Computed values

Compound & Symmetry & Case & Functional & Result \\
\hline
Hf4C3 & R-3m & (11-20) facet, d_slab = 4.9 Å & MACE-MPA-0 (machine-learned potential) & surface energy 2.68 J/m² \\
cubic diamond (C) & - & Ge_C-N_C associate & HSE06 & binding energy (positive if they attract) (Ge_C(0) + N_C(+1) → Ge_C–N_C(+1)) 1.17 eV; binding energy (positive if they attract) (Ge_C(0) + N_C(0) → Ge_C–N_C(0)) 1.01 eV; binding energy (positive if they attract) (Ge_C(0) + N_C(-1) → Ge_C–N_C(-1)) 1.27 eV \\
Rb2Ag2SnCl6 & C2/m & - & r²SCAN+rVV10 & volume 29.8 Å³ per atom \\
Y6Ir5Cu & Immm & - & r2SCAN & plasma frequency 4.19 eV; rms Fermi velocity 5.70 ×10⁵ m/s; resistivity times mean free path 16.8 ×10⁻¹⁶ Ω m²; lowest plasma frequency 3.58 eV; highest plasma frequency 4.59 eV; resistivity times mean free path along best axis 14.3 ×10⁻¹⁶ Ω m² \\